Computed values

| Compound | Symmetry | Method | Result |
|---|---|---|---|
| KHoBeF6 | P21/m | DFT-r2SCAN | rms displacement at 298 K (Be, a) 0.090 Å; rms displacement at 298 K (Be, b) 0.092 Å; rms displacement at 298 K (Be, c) 0.088 Å; rms displacement at 298 K (F, a) 0.105 Å; rms displacement at 298 K (F, b) 0.130 Å; rms displacement at 298 K (F, c) 0.126 Å |
| YMgCrS4 | Imma | DFT-r2SCAN | rms displacement at 298 K (Cr, a) 0.082 Å; rms displacement at 298 K (Cr, b) 0.086 Å; rms displacement at 298 K (Cr, c) 0.083 Å; rms displacement at 298 K (S, a) 0.089 Å; rms displacement at 298 K (S, b) 0.097 Å; rms displacement at 298 K (S, c) 0.092 Å |
| BeCdGe₂P₄ | I4̄ | DFT-r2SCAN | rms displacement at 298 K (P, c) 0.081 Å; rms displacement at 298 K (P, perpendicular to c) 0.082 Å |
| RbLuS2 | R-3m | r2SCAN+rVV10 | rms displacement at 298 K (Rb, c) 0.105 Å; rms displacement at 298 K (Rb, perpendicular to c) 0.125 Å; rms displacement at 298 K (Lu, c) 0.089 Å; rms displacement at 298 K (Lu, perpendicular to c) 0.081 Å; rms displacement at 298 K (S, c) 0.089 Å; rms displacement at 298 K (S, perpendicular to c) 0.088 Å |
| SrV₂(P₂O₇)₂ | P1̄ | r2SCAN+U | rms displacement at 298 K (Sr, a) 0.154 Å; rms displacement at 298 K (Sr, b) 0.093 Å; rms displacement at 298 K (Sr, c) 0.121 Å; rms displacement at 298 K (V, a) 0.067 Å; rms displacement at 298 K (V, b) 0.067 Å; rms displacement at 298 K (V, c) 0.069 Å |
| La3MgAlS7 | P63 | DFT-r2SCAN | rms displacement at 298 K (La, c) 0.101 Å; rms displacement at 298 K (La, perpendicular to c) 0.088 Å; rms displacement at 298 K (Mg, c) 0.090 Å; rms displacement at 298 K (Mg, perpendicular to c) 0.095 Å; rms displacement at 298 K (Al, c) 0.081 Å; rms displacement at 298 K (Al, perpendicular to c) 0.095 Å |
| KCu(CO₃)F | Pmc2₁ | DFT-r2SCAN | rms displacement at 298 K (K, a) 0.109 Å; rms displacement at 298 K (K, b) 0.126 Å; rms displacement at 298 K (K, c) 0.143 Å; rms displacement at 298 K (Cu, a) 0.089 Å; rms displacement at 298 K (Cu, b) 0.105 Å; rms displacement at 298 K (Cu, c) 0.092 Å |
| zinc metagermanate (ZnGeO₃) | C2/c | DFT-r2SCAN | rms displacement at 298 K (O, a) 0.086 Å; rms displacement at 298 K (O, b) 0.086 Å; rms displacement at 298 K (O, c) 0.082 Å |
| Ta₂Mo₂C₃ | C2/m | DFT-r2SCAN | rms displacement at 298 K (Ta, a) 0.049 Å; rms displacement at 298 K (Ta, b) 0.048 Å; rms displacement at 298 K (Ta, c) 0.059 Å; rms displacement at 298 K (Mo, a) 0.059 Å; rms displacement at 298 K (Mo, b) 0.053 Å; rms displacement at 298 K (Mo, c) 0.052 Å |
| Mg₃SeS₂ | Cc | DFT-r2SCAN | rms displacement at 298 K (S, a) 0.106 Å; rms displacement at 298 K (S, b) 0.106 Å; rms displacement at 298 K (S, c) 0.109 Å |
| Ca₂ZnBiN | P4/mmm | DFT-r2SCAN | rms displacement at 298 K (Ca, c) 0.097 Å; rms displacement at 298 K (Ca, perpendicular to c) 0.091 Å; rms displacement at 298 K (Zn, c) 0.078 Å; rms displacement at 298 K (Zn, perpendicular to c) 0.147 Å; rms displacement at 298 K (Bi, c) 0.078 Å; rms displacement at 298 K (Bi, perpendicular to c) 0.098 Å |
| LaPtGe₂ | Cmcm | DFT-r2SCAN | rms displacement at 298 K (Ge, a) 0.105 Å; rms displacement at 298 K (Ge, b) 0.079 Å; rms displacement at 298 K (Ge, c) 0.083 Å |
| Lu2Si2O7 | P21/c | DFT-r2SCAN | rms displacement at 298 K (O, a) 0.086 Å; rms displacement at 298 K (O, b) 0.085 Å; rms displacement at 298 K (O, c) 0.087 Å |
| CsGd₂Ag₃Te₅ | Cmcm | r2SCAN+rVV10 | rms displacement at 298 K (Cs, a) 0.144 Å; rms displacement at 298 K (Cs, b) 0.138 Å; rms displacement at 298 K (Cs, c) 0.136 Å; rms displacement at 298 K (Ag, a) 0.143 Å; rms displacement at 298 K (Ag, b) 0.146 Å; rms displacement at 298 K (Ag, c) 0.155 Å |
| LaNiP | P6₃/mmc | DFT-r2SCAN | rms displacement at 298 K (La, c) 0.081 Å; rms displacement at 298 K (La, perpendicular to c) 0.079 Å; rms displacement at 298 K (Ni, c) 0.097 Å; rms displacement at 298 K (Ni, perpendicular to c) 0.081 Å; rms displacement at 298 K (P, c) 0.090 Å; rms displacement at 298 K (P, perpendicular to c) 0.074 Å |
| Dy₃CoGaSe₇ | P6₃ | DFT-r2SCAN | rms displacement at 298 K (Se, c) 0.094 Å; rms displacement at 298 K (Se, perpendicular to c) 0.095 Å |
| K3NpO4(OH)2·2H2O | P21/c | DFT-r2SCAN | rms displacement at 298 K (K, a) 0.145 Å; rms displacement at 298 K (K, b) 0.139 Å; rms displacement at 298 K (K, c) 0.131 Å; rms displacement at 298 K (Np, a) 0.103 Å; rms displacement at 298 K (Np, b) 0.094 Å; rms displacement at 298 K (Np, c) 0.096 Å |
| MgHgSi2P4 | I-4 | DFT-r2SCAN | rms displacement at 298 K (P, c) 0.092 Å; rms displacement at 298 K (P, perpendicular to c) 0.086 Å |
| Cd₄Te₂SeS | I4̄2m | r2SCAN+rVV10 | rms displacement at 298 K (S, c) 0.130 Å; rms displacement at 298 K (S, perpendicular to c) 0.126 Å |
| Pb₃(IO₃)₂Cl₄ | C2/c | DFT-r2SCAN | rms displacement at 298 K (Cl, a) 0.141 Å; rms displacement at 298 K (Cl, b) 0.155 Å; rms displacement at 298 K (Cl, c) 0.149 Å; rms displacement at 298 K (O, a) 0.147 Å; rms displacement at 298 K (O, b) 0.136 Å; rms displacement at 298 K (O, c) 0.148 Å |
| SrRhRuO₆ | P312 | DFT-r2SCAN | rms displacement at 298 K (O, c) 0.105 Å; rms displacement at 298 K (O, perpendicular to c) 0.093 Å |
| PtSnSe | Pca2₁ | DFT-r2SCAN | rms displacement at 298 K (Pt, a) 0.065 Å; rms displacement at 298 K (Pt, b) 0.063 Å; rms displacement at 298 K (Pt, c) 0.066 Å; rms displacement at 298 K (Sn, a) 0.070 Å; rms displacement at 298 K (Sn, b) 0.072 Å; rms displacement at 298 K (Sn, c) 0.071 Å |
| InGaSeS | P-3m1 | r2SCAN+rVV10 | rms displacement at 298 K (In, c) 0.132 Å; rms displacement at 298 K (In, perpendicular to c) 0.114 Å; rms displacement at 298 K (Ga, c) 0.127 Å; rms displacement at 298 K (Ga, perpendicular to c) 0.113 Å; rms displacement at 298 K (Se, c) 0.129 Å; rms displacement at 298 K (Se, perpendicular to c) 0.105 Å |
| RbLi₆(BO₃)₂F | Pnma | DFT-r2SCAN | rms displacement at 298 K (F, a) 0.139 Å; rms displacement at 298 K (F, b) 0.097 Å; rms displacement at 298 K (F, c) 0.183 Å |
| Mg3HgS4 | Pmn21 | DFT-r2SCAN | rms displacement at 298 K (Mg, a) 0.116 Å; rms displacement at 298 K (Mg, b) 0.118 Å; rms displacement at 298 K (Mg, c) 0.124 Å; rms displacement at 298 K (Hg, a) 0.145 Å; rms displacement at 298 K (Hg, b) 0.149 Å; rms displacement at 298 K (Hg, c) 0.150 Å |
| CaSe₂ | I4/mcm | DFT-r2SCAN | rms displacement at 298 K (Ca, c) 0.098 Å; rms displacement at 298 K (Ca, perpendicular to c) 0.109 Å; rms displacement at 298 K (Se, c) 0.105 Å; rms displacement at 298 K (Se, perpendicular to c) 0.099 Å |
| ZnMn(CO₃)₂ | R3̄ | r2SCAN+U | rms displacement at 298 K (Zn, c) 0.087 Å; rms displacement at 298 K (Zn, perpendicular to c) 0.080 Å; rms displacement at 298 K (Mn, c) 0.084 Å; rms displacement at 298 K (Mn, perpendicular to c) 0.081 Å; rms displacement at 298 K (C, c) 0.081 Å; rms displacement at 298 K (C, perpendicular to c) 0.072 Å |
| trigonal yttrium oxysulfide | - | DFT-r2SCAN | rms displacement at 298 K (Y, c) 0.064 Å; rms displacement at 298 K (Y, perpendicular to c) 0.063 Å; rms displacement at 298 K (O, c) 0.072 Å; rms displacement at 298 K (O, perpendicular to c) 0.074 Å; rms displacement at 298 K (S, c) 0.070 Å; rms displacement at 298 K (S, perpendicular to c) 0.075 Å |
| koettigite (Zn₃(AsO₄)₂·8H₂O) | - | r2SCAN+rVV10 | rms displacement at 298 K (As, a) 0.074 Å; rms displacement at 298 K (As, b) 0.088 Å; rms displacement at 298 K (As, c) 0.073 Å; rms displacement at 298 K (O, a) 0.110 Å; rms displacement at 298 K (O, b) 0.109 Å; rms displacement at 298 K (O, c) 0.102 Å |
| Ag₂MgGeS₄ | Pmn2₁ | DFT-r2SCAN | rms displacement at 298 K (Ge, a) 0.103 Å; rms displacement at 298 K (Ge, b) 0.107 Å; rms displacement at 298 K (Ge, c) 0.104 Å; rms displacement at 298 K (S, a) 0.127 Å; rms displacement at 298 K (S, b) 0.121 Å; rms displacement at 298 K (S, c) 0.121 Å |
| SrZn₂O₃ | Immm | DFT-r2SCAN | rms displacement at 298 K (Sr, a) 0.079 Å; rms displacement at 298 K (Sr, b) 0.102 Å; rms displacement at 298 K (Sr, c) 0.082 Å; rms displacement at 298 K (Zn, a) 0.081 Å; rms displacement at 298 K (Zn, b) 0.077 Å; rms displacement at 298 K (Zn, c) 0.069 Å |
| BaZn(SeO₄)₂ | R3̄ | DFT-r2SCAN | rms displacement at 298 K (Ba, c) 0.121 Å; rms displacement at 298 K (Ba, perpendicular to c) 0.101 Å; rms displacement at 298 K (Zn, c) 0.100 Å; rms displacement at 298 K (Zn, perpendicular to c) 0.091 Å; rms displacement at 298 K (Se, c) 0.092 Å; rms displacement at 298 K (Se, perpendicular to c) 0.078 Å |